Calculated properties

At the r2SCAN+rVV10 level, C6H11NO3S in C2 shows a ΔE_f of -0.39 eV per atom.